Calculated properties

We ran r²SCAN on Ti6MnRh5 in Cmmm, No. 65 and found that its ρ × λ (worst axis) is 13.7 ×10⁻¹⁶ Ω m² and its current spin polarization is 13 %. We ran r²SCAN on BaAg3Ga2 in C2/m, No. 12 and found that its ρ × λ (worst axis) is 30.1 ×10⁻¹⁶ Ω m². When Ti4V2Al3C3 in C2/c, No. 15 is calculated with r²SCAN, the ρ × λ (worst axis) is 23.2 ×10⁻¹⁶ Ω m². When GeIrS3 in P21/m, No. 11 is calculated with r²SCAN+rVV10, the ρ × λ (worst axis) is 66.1 ×10⁻¹⁶ Ω m². We ran r²SCAN on Rh3InGa2 in P4/mmm and found that its ρ × λ (worst axis) is 17.2 ×10⁻¹⁶ Ω m². When LaAg3Ga in Cmcm is calculated with r²SCAN, the ρ × λ (worst axis) is 18.7 ×10⁻¹⁶ Ω m². When Pt2AsO6 in P42/mnm, No. 136 is calculated with r²SCAN, the ρ × λ (worst axis) is 92.9 ×10⁻¹⁶ Ω m². When LaY3Ni2 in C2/m is calculated with r²SCAN, the ρ × λ (worst axis) is 38.3 ×10⁻¹⁶ Ω m² and the current spin polarization is 11 %.